Hg2Mg3Se5(100) surface (No. 119) (6.4 Å thin film) was studied in DFT-HSE06, where its mean nearest-neighbor separation equals 2.558 Å, its height difference between the highest and lowest nuclei in the film equals 4.742 Å and its shortest interatomic contact equals 2.504 Å.
Within r²SCAN+U shifted to the HSE06 gap, MnO(SO4) (C2/c) is found to have a 589 nm index of refraction with vibration direction approximately normal to (100) of 2.23, a refractive index at 589 nm for light polarized along b of 2.28 and a refractive index at 589 nm at 8° to the c axis of 2.73.
Within PET-OMat-S (machine-learned potential), FePb2AsO6 (No. 225) (remark: not the ground state) is found to have an aggregate compressional wave velocity VP of 5.432 km s⁻¹, an aggregate shear-wave velocity VS of 2.924 km s⁻¹ and a Debye temperature from elastic wave velocities of 422.8 K.
γ-K2CO3 was studied in DFT-r2SCAN, where its energy above the convex hull equals 0.0 meV atom⁻¹, its atomization energy per atom equals 4.89 eV/atom and its volumetric mass density equals 2.47 g/cm^3. When it is measured, the density is 2.43 g/cm³ (298 K).
Within PET-OMAD-S (machine-learned potential), CuGeAsTe (No. 160) is found to have a G_Hill of 16.58 GPa, a Young's modulus (Voigt–Reuss–Hill average) of 45.59 GPa, a C11 of 81.37 GPa, a C12 of 57.83 GPa, a C13 of 41.89 GPa and a C33 of 101.2 GPa.
amorphous Si31Al29B29La11 oxynitride with 48% N was studied in r²SCAN+rVV10 (remark: a learned potential made the glass), where its specific heat capacity in the harmonic approximation at 100 K equals 0.203 J g⁻¹ K⁻¹, its specific heat capacity in the harmonic approximation at 150 K equals 0.331 J g⁻¹ K⁻¹, its specific heat capacity in the harmonic approximation at 200 K equals 0.445 J g⁻¹ K⁻¹, its specific heat capacity in the harmonic approximation at 250 K equals 0.542 J g⁻¹ K⁻¹, its specific heat capacity in the harmonic approximation at 300 K equals 0.624 J g⁻¹ K⁻¹ and its specific heat capacity in the harmonic approximation at 400 K equals 0.746 J g⁻¹ K⁻¹.
Within DFT-r2SCAN, the (10-10) surface of Ba6PdCu (P-31c) (ending in half a plane of Ba4Pd2 over Ba4Cu) is found to have a mean in-plane tensile surface stress of 0.1 N/m.
Within r²SCAN+rVV10, LaCd(100) [Pm-3m] with a NbAs(001) [I4_1md] overlayer is found to have a shortest nearest-neighbour distance across the interface of 2.70 Å and a ΔΦ (NbAs relative to LaCd) of -0.155 eV.
Tl6OSe2 (No. 164) was studied in DFT (LDA) (remark: doubtful: it includes the strain energy of another functional's geometry), where its formation energy equals -0.34 eV/atom.
Within DFT-r2SCAN, Ga2InPd8 (No. 71) is found to have a formation energy of -0.51 eV/atom.
Within DFT-HSE06, CdBeSeTe (No. 25) (+1.5% (100) biaxial strain) is found to have a longest Te bond length in the first coordination shell of 2.487 Å and an ε⊥ (normal to the (100) plane) of -1.027 %.
AlInCu2Se2S2 (No. 1) was studied in DFT-r2SCAN, where its incompressibility equals 73 GPa.